First-principles data

monoclinic barium palladium silicide Ba$_{4}$Pd$_{4}$Si$_{3}$ (C2/c, monoclinic) by r2SCAN meta-GGA => energy above hull 78 meV/atom, cohesive energy 4.19 eV/atom, states at Fermi level 0.38 per eV per atom, unenhanced Sommerfeld coefficient 9.8 mJ/(mol K²), density 6.08 g/cm³
tetragonal Mn-Pt-Cu compound MnPt$_{5}$Cu$_{2}$ (I4/mmm, tetragonal) by r2SCAN meta-GGA => energy above hull 20 meV/atom, cohesive energy 5.26 eV/atom, states at Fermi level 0.59 per eV per atom, unenhanced Sommerfeld coefficient 11.04 mJ/(mol K²), density 16.89 g/cm³, formation energy with spin-orbit coupling -0.311 eV/atom
rhombohedral lanthanum ruthenium germanide LaRuGe$_{2}$ (R-3m, rhombohedral) by PBEsol+DMFT => electronic heat capacity coefficient γ 7.212 mJ/(mol K²)
tetragonal Sc-Ga-Al compound Sc$_{2}$GaAl$_{5}$ (P4/mmm, tetragonal), element: Ga by r2SCAN, harmonic => ratio of the lowest phonon gap's upper edge to its lower (1 if there is no gap) by r2SCAN 1, zero-point energy by r2SCAN 43.5 meV per atom, vibrational entropy at 298 K by r2SCAN 196.8 J/(mol K), mean frequency of Ga's vibrations by r2SCAN 139 cm⁻¹, mean force constant of Ga by r2SCAN 86 N/m, root-mean-square displacement of Ga along one axis at 0 K by r2SCAN 0.0432 Å